Simulation summary

Formula; Symmetry; System; Theory; Remark; Result
In3GaO6; R-3; -; HSE06 with spin-orbit coupling where it matters, over all directions; -; effective mass of electrons 0.23 m₀
LaRu₂ (100) [Fd3̄m]/GaN (112̄0) [P6₃mc]; -; -; r2SCAN+rVV10 with HSE06 band edges; this method failed a lab check: a barrier's change between two metals on one substrate; "n-SBH 1.22 eV; p-SBH 1.98 eV"
nickel thiogallate; C2; -; DFT-r2SCAN; -; "E_hull 52 meV per atom; cohesive energy (E_coh) 3.86 eV per atom; mass per unit volume 3.76 g/cm^3"
β-Al₀.₇₅In₀.₅Ga₀.₇₅O₃/β-(Al₀.₂₅Ga₀.₇₅)₂O₃ interface on a (2̄01) β-Ga₂O₃ substrate; -; -; a dielectric-dependent hybrid+SOC; -; "ΔE_c (β-(Al0.25Ga0.75)2O3 relative to β-Al0.75In0.5Ga0.75O3) 0.129 eV; calculated band gap E_g of β-Al₀.₇₅In₀.₅Ga₀.₇₅O₃ 4.969 eV; calculated band gap E_g of β-(Al0.25Ga0.75)2O3 5.409 eV"
DyCuS₂; Pnma; -; DFT-r2SCAN; -; "hole effective mass along the b axis 0.68 m₀; m_h* (∥ c) 1.4 m₀; a-axis hole mass m_h,a 2.2 m₀"
MnGeOTe; P2₁/m; -; DFT-r2SCAN; -; "3d orbital population per Mn atom (occupied states) 5.5; VBM-referenced center of mass of the occupied Mn 3d partial DOS -3.38 eV; 4s orbital population per Ge atom (occupied states) 1.5; VBM-referenced center of mass of the occupied Ge 4s partial DOS -6.91 eV; 4p orbital population per Ge atom (occupied states) 1.4; VBM-referenced center of mass of the occupied Ge 4p partial DOS -4.78 eV"
Na5PaO5; C2/m; -; DFT-r2SCAN; -; effective mass of electrons 0.71 m₀
fingerite (Cu₁₁V₆O₂₆); -; -; DFT-r2SCAN; -; "avg. on-site spring constant k of Cu 190 N/m; avg. on-site spring constant k of V 705 N/m; avg. on-site spring constant k of O 230 N/m"
K₆ZnO₄; P6₃mc; -; r2SCAN shifted to the HSE06 gap; -; "refractive index in the long-wavelength limit 1.74; high-frequency dielectric constant ε_∞ 3.04; refractive index at a wavelength of 589 nm 1.80; zero-frequency electronic birefringence Δn(0) 0.008; birefringence at 589 nm 0.016; Abbe number V_d 14"
NaSn₂(PO₄)₃; R3̄c; -; DFT-r2SCAN; -; "electron density-of-states effective mass 0.47 m₀; electron effective density of states (Nc) at 300 K 8.2e+18 cm⁻³; energy offset of the second conduction band from the first 0.62 eV; m_h* 2.0 m₀; hole density-of-states effective mass 2.3 m₀; effective density of states in the valence band at 300 K 8.7e+19 cm⁻³"
Ca₈IrPd₂; Cm; -; DFT-r2SCAN; -; "plasma frequency ω_p 2.32 eV; root-mean-square Fermi velocity 3.39 ×10⁵ m/s; ρ_0λ product 33.1 ×10⁻¹⁶ Ω m²; minimum plasma frequency 2.08 eV; largest intraband plasma frequency 2.56 eV; product of resistivity and electron mean free path along the most favourable axis 27.6 ×10⁻¹⁶ Ω m²"
ErAgSi; P-62m; holes; r2SCAN+SOC; The undoped crystal's own electrons and holes change the coefficient by 10 μV/K or more up to 10²¹ per cm³ at 300 K, up to 10²¹ at 600 K and up to 10²¹ at 900 K, and the second set's often at heavier doping and lower temperature too. Those values, of which some even have their sign reversed, hang on the overlap, and on giving electrons and holes the same relaxation time. r2SCAN can close a real gap. In the DFT code and without spin-orbit coupling, HSE06 gives these bands no gap; "thermoelectric power at 600 K and a carrier density of 1e+18 cm⁻³ -15 μV/K; thermoelectric power at 600 K and a carrier density of 1e+19 cm⁻³ -14 μV/K; thermoelectric power at 600 K and a carrier density of 1e+20 cm⁻³ -10 μV/K; thermoelectric power at 600 K and a carrier density of 1e+21 cm⁻³ 44 μV/K"
CaNiPt₂; R3̄m; -; DFT-r2SCAN; -; bulk modulus B_0 149 GPa
amorphous Si50Te50 oxide; -; -; r2SCAN+rVV10; a learned potential made the glass; dens. 4.12 g/cm^3
VNi6Pt5; Immm; -; DFT-r2SCAN; -; "ρλ along the worst axis 10.9 ×10⁻¹⁶ Ω m²; transport spin polarization 4 %"
Ru; Fm-3m; -; DFT (LDA); -; density of states within about 0.4 eV of the Fermi energy 1.052 states/eV per atom